First-principles data

Al2Co3Nb in P4/mmm, no. 123 was studied in r2SCAN, where its G-modulus equals 107 GPa, its Young's modulus equals 263 GPa, its Poisson ratio equals 0.23, its D_calc equals 7.18 g/cm³, its bulk modulus equals 160 GPa and its elastic anisotropy index Aᵁ equals 0.48.
RhTaSi in Pnma, no. 62 was studied in r2SCAN, where its G-modulus equals 132 GPa, its Young's modulus equals 337 GPa, its Poisson ratio equals 0.28, its D_calc equals 11.9 g/cm³, its bulk modulus equals 255 GPa and its elastic anisotropy index Aᵁ equals 0.26.